DFT results

Crystal; Space group; Case; Functional; Remark; Result
orthorhombic Li4GeO4; Cmcm; substitutional fluorine on the oxygen site, 8f lattice site located at 0, 0.2, 0.51; HSE06; -; "(0/+) donor level above the valence band 4.44 eV; (0/+) donor level below the conduction band 1.75 eV; (-/0) acceptor level above the valence band 4.50 eV; (-/0) acceptor level below the conduction band 1.69 eV"
orthorhombic RbI3; Pnma; substitutional selenium on the iodine site, Wyckoff position 4c at (0.13, 0.25, 0.54); r²SCAN+rVV10 with HSE06 band edges; -; "(0/+) donor level above the valence band 1.03 eV; (0/+) donor level below the conduction band 1.55 eV; (-/0) acceptor level above the valence band 1.05 eV; (-/0) acceptor level below the conduction band 1.53 eV"
tetragonal MgZnSn2As4; I-4; hydrogen interstitial defect; HSE06; -; "(0/+) donor level above the valence band 0.97 eV; (0/+) donor level below the conduction band 0.00 eV"
trigonal Pd3P2S8; P-3m1; substitutional bromine on the sulfur site, Wyckoff position 2d (1/3, 2/3, 0.6); r²SCAN+rVV10 with HSE06 band edges; further charges may be stable; "(-/+) transition level above the valence band 1.88 eV; (-/+) transition level below the conduction band 0.72 eV"
cation-ordered rock-salt Li3NbO4; -; niobium on the lithium site; DD-RSH-CAM; -; "(2-/-) double acceptor level above the valence band 6.01 eV; (2-/-) double acceptor level below the conduction band 1.36 eV; (3-/2-) triple acceptor level above the valence band 6.10 eV; (3-/2-) triple acceptor level below the conduction band 1.27 eV; (4-/3-) transition level above the valence band 6.42 eV; (4-/3-) transition level below the conduction band 0.95 eV"
orthorhombic BaSbO2Cl; Cmcm; substitutional fluorine on the oxygen site; HSE06; further charges may be stable; "(-/+) transition level above the valence band 2.82 eV; (-/+) transition level below the conduction band 1.16 eV"
monoclinic SnPO3F; P2_1/c; oxygen vacancy defect, 4e Wyckoff site, (x, y, z) = (0.24, 0.58, 0.98); HSE06; further charges may be stable; "(0/2+) transition level above the valence band 1.60 eV; (0/2+) transition level below the conduction band 2.86 eV"
tetragonal Ca2Ge7O16; P-4b2; substitutional aluminum on the germanium site, Wyckoff site 4g, x = 0.37, y = 0.87, z = 0; HSE06; -; "(-/0) acceptor level above the valence band 1.07 eV; (-/0) acceptor level below the conduction band 4.03 eV"
orthorhombic Cu3P4S3Br3; Pnma; sulfur vacancy defect, Wyckoff position 4c at (0.44, 0.25, 0.38); r²SCAN with HSE06 band edges; -; "(-/0) acceptor level above the valence band 1.97 eV; (-/0) acceptor level below the conduction band 0.74 eV; (2-/-) double acceptor level above the valence band 2.51 eV; (2-/-) double acceptor level below the conduction band 0.20 eV"
triclinic Hf2ON2; P1; interstitial nitrogen; r²SCAN with HSE06 band edges; further charges may be stable; "(-/0) acceptor level above the valence band 1.61 eV; (-/0) acceptor level below the conduction band 1.55 eV"
β-Si3N4; -; complex formed by substitutional germanium on the silicon site and substitutional magnesium on the silicon site; HSE06; Ge_Si–Mg_Si(-2) is lower with its parts further apart; "(2-/-) double acceptor level above the valence band 1.51 eV; (2-/-) double acceptor level below the conduction band 4.26 eV"
rhombohedral RbYO2; R-3m; substitutional nitrogen on the oxygen site; r²SCAN with HSE06 band edges; -; "(0/+) donor level above the valence band 1.42 eV; (0/+) donor level below the conduction band 3.74 eV"